According to DFT (PBEsol), WMnIrRh (I$\bar{4}$m2) (remark: not the ground state) has a cell volume of 108.4 Å³ and a number of formula units Z of 2.
At the MS1 level, Ni$_8$Al$_3$B (P422) shows a cell volume V of 133.2 Å³ and a number of atoms in the cell of 12.
According to MACE-MPA-0 (machine-learned potential), VP$_2$ (P6/mmm) has a unit cell volume of 40.22 Å³ and a number of formula units Z of 1.
According to r2SCAN+rVV10, NaCaIBr$_2$ (P$\bar{1}$) has a unit cell volume (10 atoms) of 330.2 Å³.
According to rev-vdW-DF2, ordered In$_{0.5}$Ga$_{0.5}$Se (P4/ncc) has a cell volume of 414.5 Å³ and a number of atoms in the cell of 16.
At the MACE-MPA-0+D3(BJ) (machine-learned potential) level, ordered Sb$_2$Se$_{0.25}$S$_{2.75}$ (Pm) shows a unit cell volume of 486.0 Å³ and a number of atoms in the cell of 20.
At the DFT (PBEsol) level, NiIn$_4$Cu$_2$ (I4/mmm) shows a cell volume of 246.9 Å³, a number of atoms in the cell of 14 and a volume per atom of 17.63 Å³.
At the PBEsol+D3 level, Sb$_2$O$_3$ (Fdd2) (remark: doubtful: it relaxed to a cell whose proportions differ from the given one's by over 8%) shows a unit-cell volume (40 atoms) of 759.2 Å³.
According to r2SCAN meta-GGA, β-Sn (I4$_1$/amd) has a cell volume (4 atoms) of 110.3 Å³.
At the r2SCAN meta-GGA level, ordered Cs$_{0.5}$Li$_{1.5}$S (P$\bar{3}$m1) shows a unit cell volume of 195.4 Å³ and a number of atoms in the cell of 6.
At the PBEsol+SOC level, Be$_8$HfTi$_3$ (Fmmm) shows a volume of the unit cell of 556.1 Å³, a number of formula units Z of 4 and a volume per atom of 11.58 Å³.
According to optPBE-vdW, AlB2-type MnB$_2$ has a unit-cell volume (Z = 1) of 23.28 Å³.